Within DFT-r2SCAN, 6H-Ba3GdRu2O9 is found to have a largest sphere-integrated spin magnetic moment of 6.81 Bohr magnetons and an energy of the lowest competing magnetic order relative to the lowest altermagnetic order of -3.5 meV per magnetic atom.

Within DFT-PBEsol, ZrNbCSi (P-3m1) (on the lattice of ZrNbCGe) is found to have a phonon contribution to the basal-plane electrical resistivity at 300 K of 22.47 μΩ cm, a phonon resistivity ρph parallel to c at T = 300 K of 35.14 μΩ cm, an electron-phonon coupling parameter of 0.402 and an electron mean free path λ (300 K) of 6.793 nm.

Within DFT-r2SCAN, Nb2MnNi3 (P63/mmc) is found to have a volume dependence of the magnetic moment, ∂ln m/∂ln V of 1.46 and a bulk modulus of 196 GPa.

Within r2SCAN+rVV10, Cs2HgO2 (I4/mmm) is found to have a ΔE(VB1–VB2) of 0.00 eV.

Within DFT-r2SCAN, ZnIn2 (Fm-3m) is found to have a free-carrier plasma energy without interband screening of 8.59 eV, a lowest plasmon excitation energy of 11.20 eV, a plasmonic figure of merit −ε′/ε″ at 633 nm of 1.9, a solar absorptance of an opaque sample of 18 %, a visible light transmittance of a 10 nm film of 18 % and a mean interband ε″ (800–2500 nm) of 40.

CaTiTa(PO4)3 (R3c) was studied in r2SCAN+U, where its shortest P–O distance equals 1.51 angstrom, its shortest Ti–O distance equals 1.98 angstrom, its shortest Ta–O distance equals 2.00 angstrom and its shortest Ca–O distance equals 2.36 angstrom.

Interstitial H in cubic Hf3N4 (I-43d) (in the growth that favours it most) was studied in r2SCAN with HSE06 band edges, where its E_f(q = +1, EF = E_VBM) equals 0.88 eV, its E_f(q = 0, EF = E_VBM) equals 2.82 eV and its E_f(q = -1, EF = E_VBM) equals 5.30 eV.

Within DFT-r2SCAN, ordered Ba0.5Sr0.5Mg3 (Amm2) is found to have a D(EF) of 0.71 per eV per atom.